We ran r2SCAN meta-GGA on the Ni-Ir-Zn compound NiIr2Zn (space group Cm, no. 8) and found that its cell volume per atom is 13 A^3/atom.
When Bi2Sn2S5 (bismuth tin sulfide) (space group P-3m1, no. 164) is calculated with r2SCAN and r2SCAN+rVV10, the static dielectric constant is 217.
We ran r2SCAN+rVV10 on aurous iodide (space group P4_2/ncm, no. 138) and found that its average vibrational frequency of the gold atoms is 68 cm⁻¹ and its average vibrational frequency of the iodine atoms is 93 cm⁻¹.
We ran r2SCAN meta-GGA on BaCo2S3 (barium cobalt sulfide) (space group Cmcm, no. 63) and found that its 5p-projected electron count per Ba site in the occupied bands is 6.0, its centre of gravity of the occupied Ba 5p states with respect to the top of the valence band is -13.76 eV, its 3d-projected electron count per Co site in the occupied bands is 7.5, its centre of gravity of the occupied Co 3d states with respect to the top of the valence band is -2.84 eV, its 3p-projected electron count per S site in the occupied bands is 5.0 and its centre of gravity of the occupied S 3p states with respect to the top of the valence band is -3.73 eV.
We ran r2SCAN meta-GGA on the Ti-Mo compound Ti5Mo4 (space group P-3m1, no. 164) (+2.4% biaxial strain parallel to (10-10)) and found that its cell length c is 8.136 Å, its theoretical density is 7.056 g/cc, its avg. NN distance rNN is 2.568 Å, its shortest bond length from Ti to its first coordination sphere is 2.565 Å, its d_max from Ti to its first coordination shell is 3.282 Å and its strain component in the direction normal to (10-10) is -3.337 %.
We ran r2SCAN+rVV10 on ordered Sn3AsTe0.5S1.5 (space group C2/m, no. 12) and found that its 5s-projected electron count per Sn site in the occupied bands is 1.7, its EF-referenced center of mass of the occupied Sn 5s partial DOS is -6.29 eV, its 5p-projected electron count per Sn site in the occupied bands is 1.9, its 4s-projected electron count per As site in the occupied bands is 1.7, its EF-referenced center of mass of the occupied As 4s partial DOS is -10.81 eV and its 4p-projected electron count per As site in the occupied bands is 3.6.
When valence-band holes in HfSnSi2O7 (space group C2, no. 5) is calculated with r2SCAN + SOC, the peak τ-scaled power factor σS²/τ at 300 K is 13 ×10¹⁰ W/(m K² s), the peak τ-scaled power factor σS²/τ at 600 K is 26 ×10¹⁰ W/(m K² s) and the peak τ-scaled power factor σS²/τ at 900 K is 29 ×10¹⁰ W/(m K² s).
We ran HSE06 hybrid DFT on (NO)(PF6) (space group P-1) and found that its calculated min. direct gap is 4.89 eV.
We ran r2SCAN meta-GGA on ternary skutterudite Ge3Ir2Se3 (space group R-3) and found that its ab-plane effective electron mass is 0.48 m_e and its me* along c is 0.37 m_e.
When fluorite thorium(IV) oxide is calculated with DFT-LDA, the bulk modulus K is 215 GPa. In experiments on it, the bulk modulus is 195.3 GPa.
We ran r2SCAN shifted to the HSE06 gap on K3PtIn3O8 (potassium platinum indium oxide) (space group R-3m, no. 166) and found that its ordinary refractive index at 589 nm is 2.04 and its index of refraction for c-polarized light (589 nm) is 1.87.
When Sr3Bi2Se6 (strontium bismuth selenide) (space group R-3m, no. 166) is calculated with r2SCAN meta-GGA, the magnetic moment per atom is 0.0 Bohr magnetons per atom.
When the Rh-Pt-Cu-Sn compound RhPtCuSn (space group F-43m, no. 216) is calculated with r2SCAN meta-GGA, the cell volume per atom is 15 A^3/atom.
We ran HSE06 hybrid DFT on oxygen-site carbon (C_{O}) in CaTe2O5 (space group P2_1/c, no. 14) (reduced coordinates (0.48, 0.61, 0.09), position 4e) (remark: further charges may be stable) and found that its trap level Et − Ev (0/−) is 3.26 eV, its trap depth Ec − Et (0/−) is 1.45 eV, its trap level Et − Ev (−/2−) is 3.49 eV and its trap depth Ec − Et (−/2−) is 1.23 eV.
We ran r2SCAN+U on ZnNi4O5 (zinc nickel oxide) (space group R-3m, no. 166) and found that its bulk modulus K is 209 GPa.
We ran r2SCAN+rVV10 on a MgAg(110)/YOF(0001) junction and found that its minimum atom–atom distance between film and substrate is 2.05 Å and its interface dipole Δ is 1.06 eV.
We ran r2SCAN meta-GGA on the Y-Pd-Au compound YPd3Au3 (space group R-3, no. 148) and found that its imaginary part of the dielectric constant due to interband transitions at 3 eV is 12 and its imaginary part of the dielectric constant due to interband transitions at 5 eV is 7.1.
When phosphorus-site oxygen (O_{P}) in BaCaMgSbP (space group Cmc2_1, no. 36) is calculated with HSE06 hybrid DFT, the trap level Et − Ev (+/0) is 0.97 eV and the trap depth Ec − Et (+/0) is 0.33 eV.
When electron carriers in IrGeP (space group Pmn2_1, no. 31) is calculated with r2SCAN + SOC (remark: The undoped crystal's own electrons and holes change the coefficient by 10 μV/K or more up to 10¹⁸ per cm³ at 300 K, up to 10²⁰ at 600 K and up to 10²⁰ at 900 K, and the second set's often at heavier doping and lower temperature too. Those values, of which some even have their sign reversed, hang on the gap, and on giving electrons and holes the same relaxation time. r2SCAN usually makes a gap too narrow. HSE06 gives these bands a gap of 0.45 eV), the S (600 K, doping 1e+18 cm⁻³) is 90 uV/K, the S (600 K, doping 1e+19 cm⁻³) is -41 uV/K, the S (600 K, doping 1e+20 cm⁻³) is -221 uV/K and the S (600 K, doping 1e+21 cm⁻³) is -81 uV/K.
We ran DD-r2SCANH on niobium-site vanadium in zeta-diniobium pentoxide (8.33% V doping) and found that its calculated largest gap near EF is 4.202 eV and its calculated ε(lowest unoccupied) − ε(highest occupied) is 4.202 eV. In experiments on undoped Nb2O5 (phase not stated), the band gap is 3.4 eV (approximate).
We ran r2SCAN meta-GGA on the Y-Nb-Ga compound YNbGa (space group P4/nmm, no. 129) and found that its lightness in the CIE L*a*b* color space is 77, its redness (a*) is 1, its CIELAB b* (+ yellow, − blue) is 2 and its CIE 1976 a,b chroma is 2.
When monolithium phosphate (space group Pna2_1, no. 33) is calculated with r2SCAN meta-GGA, the C11 is 46.6 GPa, the C12 is 20.7 GPa, the C13 is 26.8 GPa, the C22 is 63.1 GPa, the C23 is 21.1 GPa and the C33 is 63.2 GPa.
We ran r2SCAN meta-GGA on LiBa2ReN4 (lithium barium rhenium nitride) (space group P2_1/m, no. 11) and found that its magnetic moment per atom is 0.0 Bohr magnetons per atom.
We ran r2SCAN meta-GGA on rubidium hexatitanate (space group C2/m, no. 12) and found that its specific isochoric heat capacity cv at T = 298 K is 0.596 J/(g K).